At the the RPA on formation and cohesion (on r²SCAN's orbitals) level, Ca4AsBr5 in Cmmm (remark: from grey As) shows a formation energy by the RPA of -2.08 eV per atom.
According to the RPA on formation and cohesion (on r²SCAN's orbitals), inverse Heusler Mn2CoSi in F-43m (remark: from α-Mn and ferromagnetic hcp Co) has a formation energy by the RPA of -0.27 eV per atom.
According to the RPA on formation and cohesion (on r²SCAN's orbitals), La5Rh3Se2 in P-3m1 has a formation energy by the RPA of -1.19 eV per atom.
At the the RPA on formation and cohesion (on r²SCAN's orbitals) level, C54 TiSi2 in Fddd (remark: from hcp Ti) shows a formation energy by the RPA of -0.46 eV per atom. When it is measured, the formation enthalpy is -42.9 kcal/mol (orthorhombic).
At the the RPA on formation and cohesion (on r²SCAN's orbitals) level, CuAlSnSe4 in I-4 (remark: from white Sn) shows a formation energy by the RPA of -0.672 eV per atom.
According to the RPA on formation and cohesion (on r²SCAN's orbitals), TiCu4Al in P3m1 (remark: from hcp Ti) has a formation energy by the RPA of -0.124 eV per atom.